DFT results

formula; symmetry; functional; result
PdGa₂ intermetallic; Fm-3m, No. 225; DFT-r2SCAN; "number of 4d electrons per palladium atom in filled states 9.2; normalized first moment of the occupied Pd 4d projected density of states about EF -3.93 eV; number of 4s electrons per gallium atom in filled states 1.1; normalized first moment of the occupied Ga 4s projected density of states about EF -6.54 eV; number of 4p electrons per gallium atom in filled states 1.9; normalized first moment of the occupied Ga 4p projected density of states about EF -3.57 eV"
Sr₆ScAlB₆O₁₈; R-3, No. 148; DFT-r2SCAN; "number of 2p electrons per oxygen atom in filled states 5.1; band center ε_2p − E_VBM of occupied O states -2.35 eV"